{"formula": "SnGe₂SiO₈", "sg": "Pmmn", "xc": "DFT-PBEsol", "unit cell volume [Å³]": 233.6, "number of formula units Z": 2}